| formula | space group | method | ρ [g cm⁻³] | decomposition energy (negative if stable) [meV atom⁻¹] | cohesive energy E$_{c}$ [eV per atom] |
|---|---|---|---|---|---|
| Na$_{3}$CuO$_{2}$ | P4$_{2}$/mnm | r²SCAN | 2.73 | -4 | 3.38 |